Calculated properties

When Au₂BaF₁₂ [P1, #1] is calculated with r2SCAN + SOC, the valence spin splitting is 73 meV and the conduction spin splitting is 0.00 meV. When Cl₆TiU [C2/m, #12] is calculated with r2SCAN+U+rVV10, the calculated band gap is 0.4 eV.